Q: What does GGA-PBEsol give for MgPb3Se2Te2 in Cmm2?
A: The absorption edge at α = 10 μm⁻¹ is 1.439 eV, the reflectivity R(λ = 589 nm) is 56.03 %, the real part of the complex refractive index at 589 nm is 5.388, the Im(ñ) at 589 nm is 2.865 and the Im(ñ) at 193 nm is 1.911.

Task: estimate the r2SCAN meta-GGA result for bismuth niobate (BiNbO4) in Cmc2_1.
Answer: absorption edge at α = 10 μm⁻¹ 3.639 eV, reflectivity R(λ = 589 nm) 19.74 %, real part of the complex refractive index at 589 nm 2.599, Im(ñ) at 589 nm 0.000, real part of the complex refractive index at 193 nm 1.951 and Im(ñ) at 193 nm 1.696